| Formula | Symmetry | System | Functional | Result |
|---|---|---|---|---|
| TiMnIrSn | F-43m | at 300 K | r²SCAN | phonon thermal conductivity 3.6 W m-1 K-1; κ_lat without phonon-isotope scattering 3.6 W m-1 K-1; phonon thermal conductivity for a grain size of 100 nm 2.5 W m-1 K-1; lattice thermal diffusivity 1.5 mm²/s; isochoric volumetric heat capacity 2.48 MJ/(m³ K); heat-capacity-weighted anharmonic linewidth-to-frequency ratio in percent 2.9 |
| monoclinic SrAg2NiF6(010) surface | P2_1/c | outermost layer F, subsurface F and AgF | r²SCAN+U | occupied surface-state energy relative to the VBM 0.30 eV; mean in-plane tensile surface stress 0.4 N/m |
| monoclinic zirconium(IV) oxide | P2_1/c | substitutional Co impurity at the Zr site | r²SCAN with HSE06 band edges | ZPL (e⁻ capture at q = -1) 2.84 eV; Franck–Condon shift for electron capture at charge -1 0.82 eV; avg. phonon energy (e⁻ capture at q = -1) 69 meV; lower-bound Huang-Rhys factor for capture of an electron by the defect with charge -1 11.8; classical CC-diagram barrier to nonradiative electron trapping by a defect of charge -1 1.24 eV; emission peak energy for radiative electron capture in charge state -1 2.02 eV |
| tetragonal Sc2Zn2Al | P4/mbm | - | r²SCAN | density of states at the Fermi energy 0.62 per eV per atom |